Ga3ScY (Cmcm) was studied in r2SCAN, where its dip position in the reflection spectrum equals 430 nm and its dip reflectance equals 39 %.

Within PET-MAD-S 1.6 (machine-learned potential), Rb2TeCl4Br2 (I4/mmm) is found to have an average volume per atom of 32 A^3/atom.

Within PBEsol on HSE06 bands + SOC, rock-salt MgSe (Fm-3m) is found to have an isotropically averaged electron mobility μ_e at 300 K of 140.1 cm² V⁻¹ s⁻¹, an electron mobility parallel to the applied stress at 300 K of 140.1 cm² V⁻¹ s⁻¹, a mean transverse electron mobility (⊥ to the loading axis, 300 K) of 140.1 cm² V⁻¹ s⁻¹, a hole mobility at 300 K averaged over x, y and z of 22.73 cm² V⁻¹ s⁻¹, a μ_p (∥ stress, 300 K) of 22.73 cm² V⁻¹ s⁻¹ and an average μ_h normal to the stress axis at 300 K of 22.73 cm² V⁻¹ s⁻¹.

Within r2SCAN+U, Np2CaLiO8 (Cm) is found to have an electric field gradient (EFG) V_zz at lithium nuclei of -0.046 ×10²¹ V/m², a η of the EFG at Li of 0.74, a Li quadrupolar coupling constant C_Q (absolute value) of 0.045 MHz, a highest nuclear quadrupole resonance frequency of lithium of 0.024 MHz, an electric field gradient (EFG) V_zz at calcium nuclei of 2.20 ×10²¹ V/m² and a η of the EFG at Ca of 0.59.

Ca4Al6O12S (I-43m) was studied in r2SCAN (remark: signs depend on the cell's orientation), where its piezoelectric stress coefficient e14 equals 0.47 C m⁻².

Within HSE06 + SOC, Pd4TiZrHfAs4 (Pm) is found to have a Seebeck coefficient S of the undoped material at 300 K along the principal axis of lowest conductivity of -14 μV K⁻¹, a Seebeck coefficient S of the undoped material at 600 K along the principal axis of lowest conductivity of -15 μV K⁻¹ and a Seebeck coefficient S of the undoped material at 900 K along the principal axis of lowest conductivity of -17 μV K⁻¹.

Within HSE06, Ca2AsH(100) (P4/nmm) (slab thickness = 8.7 Å) is found to have a surface IP of 3.3 eV.

Within r2SCAN + SOC, electrons in NiGeS3 (C2/m) (remark: The undoped crystal's own electrons and holes change the coefficient by 10 μV/K or more up to 10¹⁸ per cm³ at 900 K, and the second set's often at heavier doping and lower temperature too. Those values hang on the gap, and on giving electrons and holes the same relaxation time. r2SCAN usually makes a gap too narrow) is found to have a thermopower at 900 K for a doping level of 1e+20 cm⁻³ of -339 μV K⁻¹ and a thermopower at 900 K for a doping level of 1e+21 cm⁻³ of -168 μV K⁻¹.

Within r2SCAN, Ni8BP2 (C2/m) is found to have a Drude plasma energy ħΩ_p of 3.86 eV, a v_F,rms of 3.68 ×10⁵ m/s, a resistivity–mean free path product (ρλ) of 13.1 ×10⁻¹⁶ Ω m², a minimum plasma frequency of 3.05 eV, a max. plasma freq. of 4.72 eV and a resistivity × MFP along the best axis of 9.82 ×10⁻¹⁶ Ω m².

the crystalline VW–amorphous Al2O3 interface, interfacial oxygen 4.5 nm⁻² was studied in r2SCAN (remark: a learned potential made the glass), where its separated-electrode WF equals 5.143 eV and its work per unit area to separate the interface without relaxation equals 2.415 J m⁻².

Within r2SCAN, AgNaBeSiSe4 (I-4) (uniaxially strained by -2.4% along [110]) is found to have a lowest optical phonon frequency at Γ (imaginary shown as negative) of 39.23 cm-1, an average ε_∞ of 5.880 and a zero-frequency electronic refractive index (directional average) of 2.425.

Within r2SCAN, pyrite-type ruthenium(IV) sulfide (Pa-3) (P = 9 GPa) is found to have a ν (Hill average) of 0.236, a longitudinal sound speed in the polycrystalline material of 8.070 km/s, a polycrystalline transverse sound velocity of 4.743 km/s and a Debye temperature from elastic constants of 645.9 K.